Calculated properties

[r2SCAN] Ni3B in Cmcm: average Ni Bader charge = 0.06 e, average B Bader charge = -0.17 e
[r2SCAN+U] Ba5SrLa2Fe4O15 in Cc: average Ba Bader charge = 1.56 e, average Sr Bader charge = 1.59 e, average La Bader charge = 2.12 e, average Fe Bader charge = 1.73 e, average O Bader charge = -1.37 e
[r2SCAN] AgCrSnS4 in Imma: average Ag Bader charge = 0.46 e, average Cr Bader charge = 1.43 e, average Sn Bader charge = 1.68 e, average S Bader charge = -0.89 e
[r2SCAN] MoFe in R-3m: average Mo Bader charge = 0.22 e, average Fe Bader charge = -0.22 e
[r2SCAN] Bi3AsO7 in C2221: average Bi Bader charge = 1.99 e, average As Bader charge = 2.79 e, average O Bader charge = -1.25 e
[r2SCAN+U] orthorhombic GeV2O4F2 in Pnma: average Ge Bader charge = 2.50 e, average V Bader charge = 2.05 e, average O Bader charge = -1.27 e, average F Bader charge = -0.75 e
[r2SCAN+U] rhombohedral bismuth chromite in R-3c: average Bi Bader charge = 1.96 e, average Cr Bader charge = 1.87 e, average O Bader charge = -1.28 e
[r2SCAN+rVV10] monoclinic RuSb4 in C2/c: average Ru Bader charge = -0.40 e, average Sb Bader charge = 0.10 e